Computed values

- orthorhombic La₃Rh₂Ga₉ (Immm): r²SCAN formation enthalpy -0.72 eV atom⁻¹
- monoclinic LaBi₃Se₆ (P2₁/m), bismuth self-interstitial (Biᵢ): r2SCAN+rVV10 with HSE06 band edges (remark: further charges may be stable) emission linewidth at 300 K for hole capture by the +2 charge state 0.32 eV
- La4CoSnBi (Cmcm), (001) surface, ending in half a plane of La over La2CoSnBi: r²SCAN workfunction 2.27 eV
- trigonal CaBe₅P₄ (P-3m1): PET-OMat-S (machine-learned potential) formation enthalpy -0.42 eV atom⁻¹
- hexagonal Ti₄CuInC₂ (P-6m2): r²SCAN formation enthalpy -0.61 eV atom⁻¹
- orthorhombic Mg₃CuGe₂ (Pnma): r²SCAN average Bader charge of Mg 1.57 e, average Bader charge of Cu -0.97 e, average Bader charge of Ge -1.87 e
- tetragonal YGaO₂S (P4mm): GGA-PBEsol min. optical phonon freq. at Γ (imag. as negative) 157.5 cm^-1
- LaYCo2O6 (Pmc21): r2SCAN+U energy distance from the lowest conduction band to the next 0.00 eV, valence-band hole effective mass 7.2 m_0
- Sc6Cu4AlIn (I4/mmm): GGA-PBEsol min. optical phonon freq. at Γ (imag. as negative) 34.77 cm^-1
- tetragonal YMgRh₄Ga₂ (P4/mmm): r²SCAN average atomic basin volume of yttrium from Bader analysis 12.4 Å^3, average atomic basin volume of magnesium from Bader analysis 5.0 Å^3, average atomic basin volume of rhodium from Bader analysis 19.4 Å^3, average atomic basin volume of gallium from Bader analysis 13.2 Å^3
- monoclinic CuV₄O₁₁ (Cm): r2SCAN+U (remark: the magnetic order is undecided) magnetic moment per atom 0.06 μ_B/atom
- film of LaRhO₃(001) (Pnma) on GaAs(110) (F-43m): r2SCAN+rVV10 interfacial work of separation 1.81 J/m², shortest interfacial contact distance 1.89 Å, interface dipole (ID) -0.528 eV
- monoclinic NbSn₂PtS₈ (P2/m): PBEsol+DMFT largest screened d-shell local moment in the paramagnetic phase 0.389 Bohr magnetons, max. instantaneous d moment 1.685 Bohr magnetons, ratio of the quasiparticle effective mass to the band mass 1.259
- rhombohedral RhCo₃Sb₁₂ (R-3), arsenic-on-antimony substitution (As_Sb) (next to 1 Co, 1 Rh and 2 Sb), 1 of 24 replaced: GAM calculated energy gap between occupied and unoccupied states 0.086 eV
- monoclinic V₂O₄F (C2/m): r2SCAN+U+rVV10 rigidity modulus 24 GPa, elastic modulus 61 GPa
- hexagonal Ca₅Bi₃ (P6₃/mcm): r2SCAN+rVV10 C11 91.3 GPa, C12 22.9 GPa, C13 16.4 GPa, C33 52.1 GPa, C44 21.4 GPa
- orthorhombic FrOCN (Ima2): r²SCAN energy above the convex hull 0.0 meV atom⁻¹, ρ_calc 4.84 g/cc, formation energy per atom including spin-orbit coupling -1.043 eV atom⁻¹
- tetragonal W₃Pd₂ (I4/mmm), lattice fixed to that of Nb₃Pd₂: PBEsol+SOC mean density of states in a window of roughly ±0.2 eV centred on EF 0.815 states/eV per atom
- Mg2V2O7 (C2/c), (011) surface, ending in 2 O over O, from the bulk band edges: HSE E_vac − E_CBM 4.58 eV
- orthorhombic AcPd₂F₈ (Immm): r²SCAN absorption cross section per unit volume of a small sphere in water from 400 to 700 nm 23 μm²/μm³, absorption cross section per unit volume of a small sphere in water from 700 to 1350 nm 9.5 μm²/μm³
- monoclinic BaMg₃Al₂ (C2/m): r²SCAN hyperbolic spectral bandwidth Δ(ħω) 0.00 eV, ⟨ε2^inter⟩ (800–2500 nm) 31
- triclinic SrAg₂SnSeS₃ (P1): r2SCAN+rVV10 averaged Ag self-IFC 58 N/m, averaged Sr self-IFC 41 N/m, averaged Sn self-IFC 229 N/m, averaged Se self-IFC 109 N/m, averaged S self-IFC 109 N/m
- tetragonal MoPd₉Cu₂ (P4/mmm): r²SCAN formation enthalpy -0.06 eV atom⁻¹
- orthorhombic CeAcTaN₄ (Cmcm): r²SCAN calculated VBM–CBM gap 0.59 eV
- RaSiN2 (Cmce): r²SCAN average volume per atom 16.2 A^3/atom
- tetragonal LiGeBO₄ (I-4): HSE formation enthalpy -2.18 eV atom⁻¹
- triclinic W₄Al₁₁ (P-1): r²SCAN C45 23.8 GPa, C46 -16.6 GPa, C56 1.0 GPa
- monoclinic AgAlS₂O₈ (C2/m): HSE06+BSE lowest direct exciton binding energy 2.717 eV, n_BSE(589 nm) 1.623
- double perovskite Gd₂MgTiO₆: r²SCAN Néel temperature TN 5.4 K, mean-field ordering temperature 7.6 K, Curie-Weiss temperature θCW -6.8 K, magnon bandwidth 0.60 meV, maximum magnon propagation speed 0.19 km s⁻¹
- β-Al₂TiO₅, silicon-on-aluminum substitution (Si_Al): r2SCAN with HSE06 band edges (remark: further charges may be stable) unpaired electron count at charge +1 0.00, unpaired electron count at charge 0 1
- beta-Ga₂O₃, defect pair of a magnesium-on-gallium substitution and a silicon-on-gallium substitution (Mg_Ga–Si_Ga): PBE0 E_bind (isolated defects minus complex) for Mg_Ga⁰ + Si_Ga⁺¹ -> (Mg_Ga-Si_Ga)⁺¹ 0.19 eV, E_bind (isolated defects minus complex) for Mg_Ga⁻¹ + Si_Ga⁺¹ -> (Mg_Ga-Si_Ga)⁰ 0.50 eV
- CrSn2F6 (P-1): r2SCAN+U+rVV10 magnetic moment per atom 0.00 μ_B/atom